First-principles data

Compound; Symmetry; Theory; Result
tetragonal Rb2TeBr6; -; r2SCAN+rVV10 and r2SCAN; "Fröhlich α (electrons) 2.57; polaron binding energy E_pol (electron) 43 meV; polaron mass for electrons 0.76 m₀; Fröhlich electron-phonon coupling parameter for holes 5.01; hole polaron stabilization energy 87 meV; effective longitudinal optical phonon frequency 16 meV"
stannite-type SnMgCu2S4; -; r²SCAN; "Fröhlich α (electrons) 0.235; polaron binding energy E_pol (electron) 9.1 meV; polaron mass for electrons 0.18 m₀; Fröhlich electron-phonon coupling parameter for holes 0.517; hole polaron stabilization energy 20 meV; effective longitudinal optical phonon frequency 39 meV"
CuGa5S8; C2; r²SCAN; "Fröhlich α (electrons) 0.548; polaron binding energy E_pol (electron) 20 meV; polaron mass for electrons 0.28 m₀; effective longitudinal optical phonon frequency 37 meV"
K3GeSe3; C2/m, No. 12; r2SCAN+rVV10 and r2SCAN; "Fröhlich α (electrons) 2.41; polaron binding energy E_pol (electron) 49 meV; polaron mass for electrons 0.98 m₀; effective longitudinal optical phonon frequency 20 meV"
HfSi2O6; C2/c, No. 15; r²SCAN; "Fröhlich α (electrons) 6.65; effective longitudinal optical phonon frequency 83 meV"
La2Be2O5; C2/c; r²SCAN; "Fröhlich α (electrons) 5.19; polaron binding energy E_pol (electron) 308 meV; Fröhlich electron-phonon coupling parameter for holes 4.58; hole polaron stabilization energy 269 meV; effective longitudinal optical phonon frequency 55 meV"
CaTi2O2(PO4)2; Fdd2; r²SCAN; "Fröhlich α (electrons) 5.56; Fröhlich electron-phonon coupling parameter for holes 4.18; hole polaron stabilization energy 304 meV; polaron-renormalised hole mass 5.4 m₀; effective longitudinal optical phonon frequency 68 meV"
SnZnBaS4; Fdd2, No. 43; r2SCAN+rVV10 and r2SCAN; "Fröhlich α (electrons) 1.25; polaron binding energy E_pol (electron) 40 meV; polaron mass for electrons 0.58 m₀; Fröhlich electron-phonon coupling parameter for holes 2.26; hole polaron stabilization energy 74 meV; effective longitudinal optical phonon frequency 31 meV"
YCuOSe; P4/nmm; r²SCAN; "Fröhlich α (electrons) 0.979; polaron binding energy E_pol (electron) 36 meV; polaron mass for electrons 0.33 m₀; Fröhlich electron-phonon coupling parameter for holes 1.89; hole polaron stabilization energy 70 meV; polaron-renormalised hole mass 1.3 m₀"
Ca3Al2As4; C2/c; r²SCAN; "Fröhlich α (electrons) 1.68; polaron binding energy E_pol (electron) 47 meV; Fröhlich electron-phonon coupling parameter for holes 0.804; hole polaron stabilization energy 22 meV; polaron-renormalised hole mass 0.37 m₀; effective longitudinal optical phonon frequency 27 meV"
MoDyO4Cl; C2/m, No. 12; r²SCAN; "Fröhlich α (electrons) 3.81; polaron binding energy E_pol (electron) 190 meV; polaron mass for electrons 3.6 m₀; effective longitudinal optical phonon frequency 47 meV"
AlGaMgTe2Se2; C2, No. 5; r2SCAN+rVV10 and r2SCAN; "Fröhlich α (electrons) 0.549; polaron binding energy E_pol (electron) 18 meV; polaron mass for electrons 0.34 m₀; Fröhlich electron-phonon coupling parameter for holes 0.834; hole polaron stabilization energy 27 meV"
Sn3O4; P21/c, No. 14; r2SCAN+rVV10 and r2SCAN; "Fröhlich α (electrons) 1.07; polaron binding energy E_pol (electron) 67 meV; polaron mass for electrons 0.68 m₀; effective longitudinal optical phonon frequency 62 meV"
TaAgO2F2; P21/m, No. 11; r²SCAN; "Fröhlich α (electrons) 3.69; polaron binding energy E_pol (electron) 173 meV; polaron mass for electrons 2.1 m₀; effective longitudinal optical phonon frequency 44 meV"
CuDyOSe; P4/nmm, No. 129; r²SCAN; "Fröhlich α (electrons) 0.943; polaron binding energy E_pol (electron) 32 meV; polaron mass for electrons 0.30 m₀; Fröhlich electron-phonon coupling parameter for holes 1.85; hole polaron stabilization energy 64 meV; polaron-renormalised hole mass 1.2 m₀"
PtAs2; Pa-3, No. 205; r²SCAN; "Fröhlich α (electrons) 0.051; polaron binding energy E_pol (electron) 1.3 meV; polaron mass for electrons 0.14 m₀; Fröhlich electron-phonon coupling parameter for holes 0.065; hole polaron stabilization energy 1.7 meV; polaron-renormalised hole mass 0.21 m₀"
In3PS3; Pmn21, No. 31; r2SCAN+rVV10 and r2SCAN; "Fröhlich α (electrons) 0.736; polaron binding energy E_pol (electron) 18 meV; polaron mass for electrons 0.21 m₀; Fröhlich electron-phonon coupling parameter for holes 2.22; hole polaron stabilization energy 61 meV; effective longitudinal optical phonon frequency 24 meV"
Ba3GeO5; P-43m, No. 215; r²SCAN; "Fröhlich α (electrons) 2.64; polaron binding energy E_pol (electron) 123 meV; polaron mass for electrons 0.71 m₀; Fröhlich electron-phonon coupling parameter for holes 6.19; effective longitudinal optical phonon frequency 45 meV"
Sc2Ba2O5; Ima2, No. 46; r²SCAN; "Fröhlich α (electrons) 2.61; polaron binding energy E_pol (electron) 170 meV; polaron mass for electrons 1.3 m₀; Fröhlich electron-phonon coupling parameter for holes 3.49; hole polaron stabilization energy 233 meV"
Na2C2O4N8·3H2O; C2, No. 5; r²SCAN; "Fröhlich α (electrons) 16.9; Fröhlich electron-phonon coupling parameter for holes 13.2; effective longitudinal optical phonon frequency 57 meV"
Y2Ag2SeS3; Cm; r²SCAN; "Fröhlich α (electrons) 1.09; polaron binding energy E_pol (electron) 38 meV; polaron mass for electrons 0.54 m₀; Fröhlich electron-phonon coupling parameter for holes 1.29; hole polaron stabilization energy 45 meV; polaron-renormalised hole mass 0.79 m₀"
ScBi3O6; R-3, No. 148; r²SCAN; "Fröhlich α (electrons) 2.71; polaron binding energy E_pol (electron) 154 meV; polaron mass for electrons 2.1 m₀; Fröhlich electron-phonon coupling parameter for holes 2.97; hole polaron stabilization energy 170 meV; polaron-renormalised hole mass 2.8 m₀"
TiAl4O8; C2/m, No. 12; r²SCAN; "Fröhlich α (electrons) 6.37; Fröhlich electron-phonon coupling parameter for holes 7.74; effective longitudinal optical phonon frequency 79 meV"
KSr4B3O9; Ama2, No. 40; r²SCAN; "Fröhlich α (electrons) 3.00; polaron binding energy E_pol (electron) 157 meV; polaron mass for electrons 0.95 m₀; effective longitudinal optical phonon frequency 50 meV"
Zn4P6N12S; I-43m, No. 217; r²SCAN; "Fröhlich α (electrons) 1.35; polaron binding energy E_pol (electron) 121 meV; polaron mass for electrons 1.1 m₀; Fröhlich electron-phonon coupling parameter for holes 2.50; hole polaron stabilization energy 227 meV; effective longitudinal optical phonon frequency 88 meV"
CaAl2Ge2O8; P-3; r²SCAN; "Fröhlich α (electrons) 2.32; polaron binding energy E_pol (electron) 150 meV; polaron mass for electrons 0.71 m₀; Fröhlich electron-phonon coupling parameter for holes 10.4; effective longitudinal optical phonon frequency 63 meV"
LaCuTeSe; P21/c; r2SCAN+rVV10 and r2SCAN; "Fröhlich α (electrons) 0.713; polaron binding energy E_pol (electron) 14 meV; polaron mass for electrons 0.39 m₀; Fröhlich electron-phonon coupling parameter for holes 0.686; hole polaron stabilization energy 14 meV; polaron-renormalised hole mass 0.37 m₀"
KCdCO3F; P-6c2, No. 188; r²SCAN; "Fröhlich α (electrons) 3.87; polaron binding energy E_pol (electron) 161 meV; polaron mass for electrons 1.4 m₀; Fröhlich electron-phonon coupling parameter for holes 14.9; effective longitudinal optical phonon frequency 39 meV"
Zn3MgSe4; I-42m, No. 121; r²SCAN; "Fröhlich α (electrons) 0.468; polaron binding energy E_pol (electron) 15 meV; polaron mass for electrons 0.16 m₀; Fröhlich electron-phonon coupling parameter for holes 1.06; hole polaron stabilization energy 35 meV; polaron-renormalised hole mass 1.1 m₀"
PtBiSbO6; P-31c, No. 163; r²SCAN; "Fröhlich α (electrons) 2.25; polaron binding energy E_pol (electron) 101 meV; polaron mass for electrons 1.5 m₀; Fröhlich electron-phonon coupling parameter for holes 2.91; hole polaron stabilization energy 133 meV; polaron-renormalised hole mass 3.3 m₀"
ScLiP2O7; P21, No. 4; r²SCAN; "Fröhlich α (electrons) 6.58; Fröhlich electron-phonon coupling parameter for holes 9.22; effective longitudinal optical phonon frequency 82 meV"
Cu2Ba3K2Sb2S10; C2/m, No. 12; r2SCAN+rVV10 and r2SCAN; "Fröhlich α (electrons) 2.44; polaron binding energy E_pol (electron) 54 meV; polaron mass for electrons 1.4 m₀; Fröhlich electron-phonon coupling parameter for holes 4.35; hole polaron stabilization energy 97 meV; effective longitudinal optical phonon frequency 21 meV"